Task: estimate the r²SCAN+rVV10 shifted to the HSE06 gap result for C32H22Cl2N2O4Pd (space group P-1).
Answer: photon energy at which the direct absorption coefficient reaches 1 μm⁻¹ 2.98 eV, calculated absorption edge offset above Eg 0.06 eV, photon energy at which the direct absorption coefficient reaches 10 μm⁻¹ 3.84 eV, 589 nm absorption coefficient due to k-conserving transitions 0.00 per μm and ideal solar cell efficiency η (thickness L = 0.5 μm, direct absorption) 4.4 %

Task: estimate the r²SCAN shifted to the HSE06 gap result for PbNa3F7 (space group Cm).
Answer: photon energy at which the direct absorption coefficient reaches 1 μm⁻¹ 5.33 eV, calculated absorption edge offset above Eg 0.32 eV, photon energy at which the direct absorption coefficient reaches 10 μm⁻¹ 5.79 eV, 589 nm absorption coefficient due to k-conserving transitions 0.00 per μm and ideal solar cell efficiency η (thickness L = 0.5 μm, direct absorption) 0.0 %

Q: What does r²SCAN+U+rVV10 shifted to the HSE06 gap give for NiCa3Cl8 (space group R-3m)?
A: The photon energy at which the direct absorption coefficient reaches 1 μm⁻¹ is 4.65 eV, the calculated absorption edge offset above Eg is 0.19 eV, the photon energy at which the direct absorption coefficient reaches 10 μm⁻¹ is 6.81 eV, the 589 nm absorption coefficient due to k-conserving transitions is 0.00 per μm and the ideal solar cell efficiency η (thickness L = 0.5 μm, direct absorption) is 0.0 %.

Task: estimate the r²SCAN+rVV10 shifted to the HSE06 gap result for CoAu3(NH3)6(CN)6·2H2O (space group P-1).
Answer: photon energy at which the direct absorption coefficient reaches 1 μm⁻¹ 3.75 eV, calculated absorption edge offset above Eg 0.10 eV, photon energy at which the direct absorption coefficient reaches 10 μm⁻¹ 4.01 eV, 589 nm absorption coefficient due to k-conserving transitions 0.00 per μm and ideal solar cell efficiency η (thickness L = 0.5 μm, direct absorption) 0.5 %

Task: estimate the r²SCAN shifted to the HSE06 gap result for Ti4ZrPb5O15 (space group Cmm2).
Answer: photon energy at which the direct absorption coefficient reaches 1 μm⁻¹ 4.12 eV, calculated absorption edge offset above Eg 0.91 eV, photon energy at which the direct absorption coefficient reaches 10 μm⁻¹ 4.66 eV, 589 nm absorption coefficient due to k-conserving transitions 0.00 per μm and ideal solar cell efficiency η (thickness L = 0.5 μm, direct absorption) 0.0 %

Q: What does r²SCAN+rVV10 shifted to the HSE06 gap give for PaNaCsBr6 (space group P-31c)?
A: The photon energy at which the direct absorption coefficient reaches 1 μm⁻¹ is 4.77 eV, the calculated absorption edge offset above Eg is 1.38 eV, the photon energy at which the direct absorption coefficient reaches 10 μm⁻¹ is 5.91 eV, the 589 nm absorption coefficient due to k-conserving transitions is 0.00 per μm and the ideal solar cell efficiency η (thickness L = 0.5 μm, direct absorption) is 0.1 %.

Task: estimate the r²SCAN shifted to the HSE06 gap result for Na3NpO6H2 (space group Fdd2).
Answer: photon energy at which the direct absorption coefficient reaches 1 μm⁻¹ 4.40 eV, calculated absorption edge offset above Eg 0.82 eV, photon energy at which the direct absorption coefficient reaches 10 μm⁻¹ 4.72 eV, 589 nm absorption coefficient due to k-conserving transitions 0.00 per μm and ideal solar cell efficiency η (thickness L = 0.5 μm, direct absorption) 0.4 %

Q: What does r²SCAN+rVV10 shifted to the HSE06 gap give for LaPbCsO3 (space group P21/m)?
A: The photon energy at which the direct absorption coefficient reaches 1 μm⁻¹ is 3.87 eV, the calculated absorption edge offset above Eg is 0.11 eV, the photon energy at which the direct absorption coefficient reaches 10 μm⁻¹ is 4.36 eV, the 589 nm absorption coefficient due to k-conserving transitions is 0.00 per μm and the ideal solar cell efficiency η (thickness L = 0.5 μm, direct absorption) is 0.1 %.